Calculated properties

compound, symmetry, functional, energy above the ground-state hull [meV atom⁻¹], cohesive energy [eV atom⁻¹], electronic DOS g(EF) [per eV per atom], γ_bare [mJ/(mol K²)], ρ [g/cm^3]
Ti5Ru4Ag, "P4/mmm, No. 123", DFT (r2SCAN), 57, 5.77, 0.51, 12.0, 8.32